First-principles data

When titanium dioxide(B) is calculated with SevenNet-0 (machine-learned potential), the unit cell volume (Z = 8) is 293.3 Å³.
When HfPd3 in Pm-3m is calculated with PET-OMat-S (machine-learned potential), the unit cell volume (Z = 1) is 64.34 Å³.
When BaScAu in P4/nmm is calculated with DFT-r2SCAN, the unit cell volume (6 atoms) is 180.9 Å³ and the volume per atom is 30.15 Å³.
When CO (carbon monoxide) in Pnma is calculated with HSE06+D3, the unit cell volume (Z = 4) is 175.7 Å³.
We ran N12 on KIn₂TaSe₄ in I4̄2m and found that its unit cell volume (Z = 2) is 488.8 Å³ and its volume per atom is 30.55 Å³.
We ran HISS+SOC on InGaAl4P2As4 in Cm and found that its unit cell volume is 541.4 Å³, its number of atoms in the cell is 24 and its volume per atom is 22.56 Å³.
When Mn₃Au₅ in P4/mmm is calculated with DFT-r2SCAN, the unit cell volume is 133.7 Å³ and the number of formula units Z is 1.
We ran DFT-r2SCAN on Be₃Zn₂SeTe₄ in R3m and found that its unit cell volume (hexagonal axes) is 714.4 Å³, its number of formula units Z is 3 and its volume per atom is 23.81 Å³.
When SrPbSn₂O₆ in P4₂/mcm is calculated with DFT-HSE06, the unit cell volume is 266.9 Å³ and the number of formula units Z is 2.
We ran PET-MAD-S 1.6 (machine-learned potential) on Zn₂HgS₂Te in Cm and found that its unit cell volume is 292.1 Å³ and its number of formula units Z is 2.
When Ti2TaSi6 in C222 is calculated with DFT-r2SCAN, the unit cell volume (Z = 2) is 254.0 Å³ and the volume per atom is 14.11 Å³.
When HfZrNi₄ in F4̄3m is calculated with TM, the unit cell volume is 324.0 Å³ and the number of formula units Z is 4.
We ran DFT-r2SCAN on L10 CoPd and found that its unit cell volume is 26.24 Å³ and its number of atoms in the cell is 2.
When LiNi₂B₂ in P4/mbm is calculated with DFT-PBEsol, the unit cell volume is 82.00 Å³ and the number of atoms in the cell is 10.
When CsAlO₂ (cesium aluminate) in Fd3̄m is calculated with DFT-PBEsol, the unit cell volume (Z = 8) is 534.4 Å³.
When chalcopyrite AgAlS2 in I-42d is calculated with DFT-r2SCAN, the unit cell volume is 338.6 Å³ and the number of formula units Z is 4.
When TaNi₅ in C2/m is calculated with DFT-PBEsol, the unit cell volume is 136.7 Å³ and the number of formula units Z is 2.
We ran DFT-PBE on TiMoN₂ in P6̄m2 and found that its unit cell volume is 39.29 Å³ and its number of atoms in the cell is 4.
When C₁₈H₁₇Cl₂NO₅ in P1 is calculated with r2SCAN+rVV10, the unit cell volume (Z = 1) is 432.6 Å³.
When ZnTe in P63mc is calculated with DFT-PBEsol, the unit cell volume (Z = 4) is 223.5 Å³ and the volume per atom is 27.94 Å³.
We ran DFT-PBEsol on MgIrH3 in Cmcm and found that its unit cell volume is 170.8 Å³ and its number of atoms in the cell is 20.
When MgCd4Se5 in R3m is calculated with DFT-PBEsol, the unit cell volume (hexagonal axes) is 831.7 Å³ and the number of formula units Z is 3.
We ran DFT-r2SCAN on ScHf₃Si₄ in Pm and found that its unit cell volume (Z = 1) is 137.0 Å³.
We ran DFT-r2SCAN on CuZnGaSe₃ in Cm and found that its unit cell volume is 265.8 Å³, its number of atoms in the cell is 12 and its volume per atom is 22.15 Å³.
When TiVF₆ in Fm3̄m is calculated with r2SCAN+U, the unit cell volume is 479.4 Å³ and the number of formula units Z is 4.
When In₂GaAl₂P₅ in R3m is calculated with DFT-r2SCAN, the unit cell volume (hexagonal axes) is 674.6 Å³ and the number of formula units Z is 3.
When Be₂GaGe₂N₅ in Cmc2₁ is calculated with DFT-r2SCAN, the unit cell volume (40 atoms) is 386.0 Å³ and the volume per atom is 9.650 Å³.
When SiGe in P6₃/mmc is calculated with SevenNet-l3i5 (machine-learned potential), the unit cell volume is 71.84 Å³ and the number of formula units Z is 2.
We ran MACE-MPA-0 (machine-learned potential) on GaSbSTe2 in Pm and found that its unit cell volume (10 atoms) is 314.9 Å³.
When CuPt-ordered InGaP₂ is calculated with HSEsol, the unit cell volume (hexagonal axes, 12 atoms) is 269.2 Å³.
We ran DFT-HSE06 on Zn2Hg2SSe3 in P-421m and found that its unit cell volume is 404.7 Å³ and its number of atoms in the cell is 16.
When ZrNCl in R-3m is calculated with rev-vdW-DF2, the unit cell volume (hexagonal axes, 18 atoms) is 312.6 Å³.